Calculated properties

Crystal; Symmetry; Method; Unit cell volume [Å³]; Number of atoms in the cell
ZnPdScY; #216; r²SCAN; 322.1; 16